Calculated properties

ZrInBi [I4/mmm]
functional: r2SCAN+rVV10
reflectivity for light of wavelength 450 nm: 51 %
reflectivity for light of wavelength 550 nm: 54 %
reflectivity for light of wavelength 633 nm: 52 %
reflectivity for light of wavelength 650 nm: 52 %

Cmcm ZrSi(001) on Cmce FeSi2(010)
functional: r2SCAN+rVV10
remark: this method failed a lab check: work of separation
interfacial work of separation: 2.23 J/m^2

Co6PdCu [#25]
functional: EAM (force field)
mean atomic volume: 11.7 Å3/atom

WRu5 [#38]
functional: r2SCAN meta-GGA
main component V_zz of the EFG tensor at W: 5.32 ×10²¹ V/m²
tungsten electric field gradient (EFG) asymmetry parameter: 0.49

Zr2SiAsTe2 [#115], (001) biaxial strain, ε = +0.75%
functional: rVV10
near-Fermi-level density of states (DOS, window half-width ≈ 0.2 eV): 0.267 states/eV per atom
strain energy: 1.221 meV/atom
average in-plane stress (tensile positive): 1.122 GPa

Hf3WAl8 [#160]
functional: r2SCAN meta-GGA
free-carrier plasma energy without interband screening: 3.39 eV
smallest principal Drude plasma energy ħω_p: 3.33 eV
ħω of the lowest plasmon: 17.39 eV
solar energy absorption of an opaque layer: 43 %
visible light transmission (VLT) through a 10 nm film: 18 %
hyperbolic window width: 0.00 eV

Ca4Ni2Zn3 [#12], (100) facet, Ca-terminated, with Zn beneath
functional: r2SCAN meta-GGA
work function: 2.59 eV

ZrFeCoGe2 [#119]
functional: r2SCAN meta-GGA
Neel temperature: 771 K
magnetic transition temperature (MFA): 1300 K
Curie–Weiss θ: 697 K
energy span of the magnon dispersion: 727 meV
maximum magnon velocity: 20 km s⁻¹
lowest magnon propagation speed: 16 km s⁻¹

MnPd9Te2 [#123]
functional: r2SCAN meta-GGA
total magnetic moment per atom: 0.39 μB per atom

uranyl chloride (UO2Cl2) [#62], H interstitial
functional: r2SCAN with HSE06 band edges
unpaired electron number in the q = +1 state: 0.00
unpaired electron number in the q = 0 state: 1

La2Cu2Sn [Cmmm]
functional: r2SCAN meta-GGA
PDOS(E_F) of lanthanum 5d orbitals per eV per atom of La: 1.08
PDOS(E_F) of lanthanum 4f orbitals per eV per atom of La: 0.10
PDOS(E_F) of copper 3d orbitals per eV per atom of Cu: 0.069
PDOS(E_F) of tin 5s orbitals per eV per atom of Sn: 0.035
PDOS(E_F) of tin 5p orbitals per eV per atom of Sn: 0.43

Cu2Cd0.7Zn0.3GeTe4 [I-42m], random alloy
functional: HSE06 hybrid DFT
calculated E_gap: 0.59 eV

Sr2GeN2 [#64]
functional: HSE06+SOC
S_a (undoped, 300 K): -20 μV K⁻¹
S_a (undoped, 600 K): -22 μV K⁻¹
S_a (undoped, 900 K): -24 μV K⁻¹
thermopower S (undoped, b direction, 300 K): 54 μV K⁻¹
thermopower S (undoped, b direction, 600 K): 69 μV K⁻¹
thermopower S (undoped, b direction, 900 K): 73 μV K⁻¹

CsNa2Cl3·2H2O [C2/c], holes
functional: r2SCAN+SOC
600 K Seebeck coefficient when doped to 1e+18 carriers per cubic centimeter: 762 μV K⁻¹
600 K Seebeck coefficient when doped to 1e+19 carriers per cubic centimeter: 563 μV K⁻¹
600 K Seebeck coefficient when doped to 1e+20 carriers per cubic centimeter: 364 μV K⁻¹
600 K Seebeck coefficient when doped to 1e+21 carriers per cubic centimeter: 156 μV K⁻¹

ordered AgGa0.5Al0.5Se2 [#82]
functional: r2SCAN+rVV10
stiffness coefficient c11: 80.3 GPa
stiffness coefficient c12: 54.6 GPa
stiffness coefficient c13: 52.6 GPa
stiffness coefficient c33: 66.3 GPa
stiffness coefficient c44: 15.4 GPa
stiffness coefficient c66: 26.1 GPa

Nb2Mo3S7Se3 [#8], 2D sheet, number of layers: 2
functional: r2SCAN+D3(BJ)
average nearest-neighbor distance: 2.444 Å
z_max − z_min of the atomic positions: 9.494 Å
mean layer spacing: 6.186 Å